{"formula": "CrS2 (chromium disulfide)", "sg": "R3m, rhombohedral", "case": "two-dimensional (2D) nanosheet, 2L", "xc": "LAK", "surface ionization energy [eV]": 5.8}
{"formula": "SrCuSeF", "sg": "P4/nmm, tetragonal", "case": "(101) surface, top layer Se, then CuF, from the bulk band edges", "xc": "hybrid DFT (HSE06)", "surface ionization energy [eV]": 4.9}
{"formula": "BaSr3Co4O12", "sg": "P1", "case": "(01-1) surface, ending in 2 Sr over 2 O, from the bulk band edges", "xc": "r2SCAN+U", "surface ionization energy [eV]": 4.8}
{"formula": "ordered Mg0.75Hg0.25Se", "sg": "P-43m, cubic", "case": "(110) surface, top layer MgHgSe2, then Mg2Se2, from the bulk band edges", "xc": "r2SCAN+rVV10", "surface ionization energy [eV]": 6.5}
{"formula": "AuInCr4S8", "sg": "F-43m", "case": "(311) surface, ending in half a plane of S over Cr, 2 S, S, S and Au, from the bulk band edges", "xc": "DFT (r2SCAN)", "surface ionization energy [eV]": 6.2}
{"formula": "Mg2Cd2Te3Se", "sg": "C2, monoclinic", "case": "(11-1) surface, top layer MgCdTeSe, then CdTe, from the bulk band edges", "xc": "hybrid DFT (HSE06)", "surface ionization energy [eV]": 6.2}
{"formula": "YMn2O5", "sg": "Pbam", "case": "(100) surface, ending in O over O and Y, from the bulk band edges", "xc": "r2SCAN+U", "surface ionization energy [eV]": 5.8}
{"formula": "N-niobia", "case": "(001) surface, top layer 3 O, then O, 3 O and 4 Nb, from the bulk band edges", "xc": "hybrid DFT (HSE06)", "surface ionization energy [eV]": 7.1, "expt.": "Nb2O5 (phase not stated): surface ionisation energy = 7.79 eV"}